At the r2SCAN level, Sr2Ga2Al2TeS7 in Cm (-1.2% uniaxial strain along [100]) shows an average transverse strain of 0.252 %. At the PBEsol level, Cs2AgAuCl6 in I4/mmm (+0.8% uniaxial strain along [001]) shows an average transverse strain of -0.091 %.